Simulation summary

GaGeO2N (C2/m) (temperature: 300, bands: hse06, carriers: electrons, doping: 19) was studied in AMSET (r2SCAN's bands fitted to HSE06's, with spin-orbit coupling), where its electron mobility at 300 K (AMSET) equals 445 cm²/(V s), its electron mobility μe at 300 K along the second-highest-mobility axis (AMSET) equals 454 cm²/(V s), its fraction of electron scattering due to polar phonons in the pure crystal at 300 K equals 92 %, its polar optical phonon scattering rate of electrons in the pure crystal at 300 K equals 13.7 per ps, its electron mobility at n = 10¹⁹ cm⁻³ and 300 K (AMSET) equals 197 cm²/(V s) and its electrical conductivity at an electron concentration of 10¹⁹ cm⁻³ and 300 K (AMSET) equals 316 S/cm.

AlIrFeTi (F-43m) (temperature: 300, bands: hse06, carriers: electrons, doping: 19) was studied in AMSET without the carriers' screening of phonons (r2SCAN's bands fitted to HSE06's, with spin-orbit coupling), where its electron mobility at 300 K (AMSET) equals 181 cm²/(V s), its electron mobility μe at 300 K along the second-highest-mobility axis (AMSET) equals 181 cm²/(V s), its fraction of electron scattering due to polar phonons in the pure crystal at 300 K equals 92 %, its polar optical phonon scattering rate of electrons in the pure crystal at 300 K equals 10.7 per ps, its electron mobility at n = 10¹⁹ cm⁻³ and 300 K (AMSET) equals 114 cm²/(V s) and its electrical conductivity at an electron concentration of 10¹⁹ cm⁻³ and 300 K (AMSET) equals 183 S/cm.